Calculated properties

[r2SCAN + SOC] Sc2HfS5 [#63], holes in the valence band: thermoelectric power at 600 K and a carrier density of 1e+18 cm⁻³ = 567 μV/K, thermoelectric power at 600 K and a carrier density of 1e+19 cm⁻³ = 370 μV/K, thermoelectric power at 600 K and a carrier density of 1e+20 cm⁻³ = 185 μV/K, thermoelectric power at 600 K and a carrier density of 1e+21 cm⁻³ = 63 μV/K
[DFT (r2SCAN)] In [#194]: ΔEf = 0.00 eV per atom
[r2SCAN+rVV10] amorphous Ge–Te–S (38 at.% Ge, 24 at.% Te and 38 at.% S) (remark: a learned potential made the glass; this method failed its lab check; its conductivities tend to be low): harmonic (Allen-Feldman) thermal conductivity at 600 K = 0.170 W m-1 K-1
[DFT (LDA)] Ni2AuZn [P4/mmm], at 2.5 GPa: mean atomic volume = 12.1 Å^3/atom
[r2SCAN+rVV10] Sc2Si2N4Se [#166]: ΔEf = -1.34 eV per atom
[DFT (r2SCAN)] SnCd4Se2Te3 [#8], constrained to the SnGe4Se2Te3 lattice (remark: doubtful: the cells may differ in a second way, such as a distortion that only some of them made, so their differences needn't come from the stated change): min. optical phonon freq. at Γ (imag. as negative) = -27.88 cm^-1
[DFT (r2SCAN)] Hf2Ni2Al [#127]: electronic density of states N(EF) with SO coupling = 0.60 per eV per atom, binding energy per atom relative to free atoms (SOC included) = 5.55 eV per atom
[DFT (r2SCAN)] La2SiO5 [#14], self-trapped hole polaron: self-trapping energy = 0.65 eV, height of the level above the top of the valence band = 1.66 eV, lattice distortion energy = 1.01 eV, barrier height for site-to-site hopping = 0.09 eV